Calculated properties

r²SCAN predicts that LaIr2SnP (P4/nmm) has an interband ε2 at 0.5 eV of 33, an interband ε2 at 0.75 eV of 26, an interband ε2 at 1 eV of 27, an interband ε2 at 1.25 eV of 25, an interband ε2 at 1.5 eV of 17 and an interband ε2 at 2 eV of 13. r²SCAN gives Pt2EuSi2 (I4/mmm) a modulus of the Eu atomic spin moment with SO coupling of 6.68 Bohr magnetons. r²SCAN gives Ir3Zn on amorphous HfSiO4 (remark: a learned potential made the glass; this method failed a lab check: effective work function on HfO₂) a Φm,eff of 4.720 eV. LAK predicts that Zn2Ca (Imma) has a shear modulus of a randomly oriented polycrystal of 25.4 GPa, an isotropic Young's modulus of 64.6 GPa, a ν (polycrystalline) of 0.273, a C11 of 113 GPa, a C12 of 13.6 GPa and a C13 of 32.8 GPa. r²SCAN gives CoFeTiGe (F-43m) a nearest-neighbour bond length d(Fe–Ge) of 2.51 Å, a nearest-neighbour bond length d(Ti–Co) of 2.51 Å and a nearest-neighbour bond length d(Ti–Fe) of 2.51 Å. r2SCAN+rVV10 predicts that Al2CuAgTe4 (I-4) (at 600 K) has a median phonon MFP for thermal transport of 58 nm, a median group velocity vg of the heat carriers of 1.8 km s⁻¹ and a thermal-conductivity-weighted median phonon lifetime of 26 ps. r²SCAN gives Cu3Mg2Y3 (P63/mcm) a ρλ figure of merit along the worst transport axis of 25.7 ×10⁻¹⁶ Ω m² and a current spin polarization of 2 %. r2SCAN with spin–orbit coupling gives CdCu2SiS4 (I-42m) a valence-band spin splitting of 0.00 meV, a valence-band linear Rashba/Dresselhaus spin-splitting coefficient of 0.10 eV Å and a spin-orbit-induced spin splitting in the conduction band of 0.00 meV. r2SCAN with spin–orbit coupling gives electrons in Zn3TeS2 (Cc) a peak relaxation-time-normalized power factor at 300 K of 1.6 ×10¹⁰ W/(m K² s), a peak relaxation-time-normalized power factor at 600 K of 4.4 ×10¹⁰ W/(m K² s) and a peak relaxation-time-normalized power factor at 900 K of 7.9 ×10¹⁰ W/(m K² s). r2SCAN+rVV10 gives Be2MgSi2 (P-3m1) an enthalpy of formation of 0.22 eV per atom. r2SCAN+rVV10 with HSE06 band edges gives Cl vacancy in LiNbCl6 (R-3) (remark: further charges may be stable; The perfect crystal gains by a distortion that a defect or a carrier set off in another calculation, so it is probably unstable at 0 K, and these numbers are for the undistorted form) a no. of unpaired electrons for defect charge +1 of 0.00 and a no. of unpaired electrons for defect charge 0 of 1. r2SCAN+rVV10 gives the Ba5P5I3(20-1) surface (C2/m) (top layer 2 I, then I) a mean in-plane tensile surface stress of 0.1 N/m. r²SCAN predicts that YSAG (Al3Sc2Y3O12) has a maximum phonon frequency of 834 1/cm, a first moment of the normalized phonon density of states of 404 1/cm, a θD (from mean phonon frequency) of 776 K, a max. phononic bandgap width of 50 1/cm, a zero-point vibrational energy (ZPVE) of 75.2 meV atom⁻¹ and a specific heat capacity at constant volume cV (T = 298 K) of 0.573 J/g·K. r2SCAN+U gives cubic PbVO3 (Pm-3m) a nearest-neighbour bond length d(V–O) of 1.94 Å and a nearest-neighbour bond length d(Pb–O) of 2.74 Å. r²SCAN predicts that Sc2IrAu (P4/mmm) has an unscreened intraband plasma energy of 6.04 eV, a minimum unscreened plasma energy over polarizations of 4.98 eV, a lowest plasmon excitation energy of 12.35 eV, a negative of the ratio of the real to the imaginary part of the permittivity at 633 nm of 0.41, a solar absorptivity of the opaque material of 40 % and a T_lum (film thickness 10 nm) of 46 %. r²SCAN predicts that InLaSr (P63/mmc) has a C11 of 72.6 GPa, a C12 of 30.8 GPa, a C13 of 13.0 GPa, a C33 of 61.6 GPa and a C44 of 26.0 GPa. r²SCAN predicts that beta-AgLi (Pm-3m) has an electrical resistivity at 300 K of 7.7 micro-ohm cm. GGA-PBEsol predicts that Ta3C2 (R-3m) has an electrical resistivity at 300 K of 13.3 micro-ohm cm. r²SCAN gives amorphous HfO2 with a crystalline Ti3Nb overlayer (remark: a learned potential made the glass) a vacuum WF of the gate electrode with the dielectric removed of 3.973 eV and an unrelaxed work of separation of 4.230 J/m^2. PBEsol-1/2 predicts that tetragonal TlSe (on the r2SCAN+rVV10 structure) has a calculated energy gap of 0.42 eV. In the lab, it shows a band gap of 0.74 eV (298 K). r2SCAN shifted to the HSE06 gap with spin–orbit coupling predicts that MgAtBr (C2/m) has an optical absorption edge at 1 μm⁻¹ (direct transitions only) of 2.98 eV, a calculated blueshift of the absorption onset from the bandgap of 0.12 eV, an optical absorption edge at 10 μm⁻¹ (direct transitions only) of 4.23 eV, an absorption coefficient at 589 nm from direct transitions of 0.00 per μm and a photovoltaic efficiency limit of a 0.5 μm film from direct optical transitions of 4.5 %. HSE predicts that MnSi4 (Im-3m) (on the lattice of MnGe4) (remark: doubtful; without LO-TO splitting) has a top zone-centre optical mode of 338 1/cm. LDA predicts that RbPdO6Br (P312) has a calculated energy gap of 1.56 eV. r2SCAN+rVV10 predicts that Fm-3m Li2O(111) on Pnma Ca3AsN(110) has an ideal work of separation of 0.923 J/m^2, a shortest interatomic distance across the interface of 1.91 Å and a dipole-induced potential shift at the interface of -0.184 eV.